CaEuAl3O7 [P21] by DFT (r2SCAN) → Nv at 300 K 5.1e+20 cm^-3, separation of the two highest valence bands in the VBM spin channel 0.00 eV, energy distance to the opposite-spin VBM 0.31 eV
RbPb2NpBr8 [P2/m, #10] by r2SCAN+rVV10 → Nv at 300 K 7.8e+20 cm^-3, separation of the two highest valence bands in the VBM spin channel 0.04 eV, energy distance to the opposite-spin VBM 1.40 eV
Cs2KCmI6 [Fm-3m, #225] by r2SCAN+rVV10 → Nv at 300 K 4.2e+20 cm^-3, separation of the two highest valence bands in the VBM spin channel 0.00 eV, energy distance to the opposite-spin VBM 0.00 eV